Calculated properties

Crystal, Space group, Functional, Result
Mg2BN2Br, C2/c, DFT-HSE06, conventional cell volume (Z = 4) 371.0 Å³
TiBiAlRuO6, R3, MACE-MPA-0 (machine-learned potential), conventional cell volume (hexagonal axes) 345.2 Å³; number of formula units Z 3
AuGaTe2, I4/mcm, DFT-PBEsol, conventional cell volume (16 atoms) 403.2 Å³; volume per atom 25.20 Å³
SrMnTeO6, P312, SCAN+rVV10, conventional cell volume (9 atoms) 119.9 Å³
HfAu5Zn4, P4/mmm, DFT-PBEsol, conventional cell volume 159.8 Å³; number of atoms in the cell 10
Ba2Cu3Se5, Cmmm, DFT-PBEsol, conventional cell volume (20 atoms) 524.6 Å³
ZrCu2Ge2, I4/mmm, DFT-r2SCAN, conventional cell volume 154.1 Å³; number of atoms in the cell 10; volume per atom 15.41 Å³
SrAlSi, P-6m2, DFT-r2SCAN, conventional cell volume 74.82 Å³; number of atoms in the cell 3; volume per atom 24.94 Å³